Computed values

Formula; Space group; Case; lab value; Functional; Remark; Result
α-Na2PtO3; C2/c; -; -; r2SCAN; -; "RMS atomic displacement (Na, a axis, 298 K) 0.094 Å; root mean square displacement (RMSD) of Na along the crystallographic b axis at 298 K 0.096 Å; Na c-axis RMS displacement at 298 K 0.095 Å; RMS atomic displacement (Pt, a axis, 298 K) 0.053 Å; root mean square displacement (RMSD) of Pt along the crystallographic b axis at 298 K 0.053 Å; Pt c-axis RMS displacement at 298 K 0.060 Å"
tetragonal BaTiO3; P4mm; Fe on Ti's site; -; HSE06; By its imaginary polar vibration the perfect crystal would distort at 0 K, and these numbers are for the undistorted form; full width at half maximum of the emission band at 300 K for hole capture at charge -2 0.66 eV
SRO; P2_1/m; evaluated at temperature T = 300 K; -; r2SCAN; -; "median heat-carrier MFP 30 nm; v_median of heat-carrying phonons 3.1 km s⁻¹; median lifetime of heat-carrying phonons 9.0 ps"
intermetallic Co2PdPt6; C2/m; -; -; r2SCAN; -; magnetic moment 0.7 μ_B/atom
lanthanum rhodium palladium antimonide La2Rh3PdSb4; P-4m2; -; -; r2SCAN; -; "average Bader charge of La 1.60 e; average Bader charge of Rh -0.86 e; average Bader charge of Pd -0.61 e; average Bader charge of Sb 0.00 e"
lithium scandium sulfide LiScS2; R-3m; (0001) facet; -; r2SCAN; -; surface ionisation energy 4.4 eV
α-mercury sulfide; -; Ag substituting for Hg (AgHg); -; HSE06; -; "E_ZPL (electron capture, initial charge 0) 1.70 eV; Franck-Condon shift d_FC for capture of an electron by a center of charge 0 0.38 eV; ⟨ħω⟩ (e⁻ capture, initial q = 0) 20 meV; lower bound on the Huang–Rhys factor S for electron capture in charge state 0 19.3; classical barrier for electron capture by multiphonon emission at a center of charge 0 1.13 eV; emission maximum assuming radiative electron capture by a center of charge 0 1.32 eV"
CuInTeS; I212121; -; -; r²SCAN+rVV10; -; "single-crystal elastic constant C11 79.8 GPa; single-crystal elastic constant C12 55.6 GPa; single-crystal elastic constant C13 51.3 GPa; single-crystal elastic constant C22 83.9 GPa; single-crystal elastic constant C23 51.9 GPa; single-crystal elastic constant C33 79.3 GPa"
potassium cobalt aluminum arsenide KCo7AlAs24; R3; -; -; r2SCAN; -; "shear modulus G 85 GPa; elastic modulus (E) 202 GPa"
intermetallic BaSr3Ga; C2/m; -; -; r2SCAN; -; "single-crystal elastic constant C11 21.4 GPa; single-crystal elastic constant C12 12.2 GPa; single-crystal elastic constant C13 10.7 GPa; single-crystal elastic constant C22 22.8 GPa; single-crystal elastic constant C23 15.7 GPa; single-crystal elastic constant C33 21.0 GPa"
intermetallic SrMgZn; P4/nmm; -; -; r2SCAN; -; "size of the Mg NMR quadrupolar coupling C_Q 0.472 MHz; highest-frequency Mg NQR line 0.142 MHz; electric field gradient V_zz at Zn -0.30 ×10²¹ V/m²; asymmetry parameter η of the Zn EFG tensor 0.00; size of the Zn NMR quadrupolar coupling C_Q 0.879 MHz; highest-frequency Zn NQR line 0.264 MHz"
Fr2SiP2; Ibam; -; -; r²SCAN+rVV10; -; "m_e* along c 0.35 m₀; m_e* along a 0.53 m₀; effective mass of electrons along the crystallographic b axis 0.79 m₀"
Ag3PO4; Pmn21; -; Ag3PO4 (cubic, H2_1 type): refractive index = 1.975 (at 589 nm); r²SCAN shifted to the HSE06 gap; -; "refractive index in the long-wavelength limit 1.98; high-frequency dielectric constant ε_∞ 3.91; index of refraction at 589 nm 2.07; birefringence Δn at long wavelengths 0.053; Δn(589 nm) 0.076; direct absorption edge (α = 1 μm⁻¹) 2.53 eV"
(001) L10 ZnPt surface; P4/mmm; -; -; r2SCAN; -; surface energy 1.8 J/m^2
lanthanum magnesium germanide LaMg2Ge2; I4/mmm; -; -; r2SCAN; -; "Re ε_r at 633 nm wavelength 5.6; Im(ε) at 633 nm 20"
scandium gold silicide ScAuSi; P-6m2; -; -; r2SCAN; -; "reflectivity at 450 nm 53 %; reflectivity at 550 nm 51 %; reflectivity at 633 nm 51 %; reflectivity at 650 nm 51 %"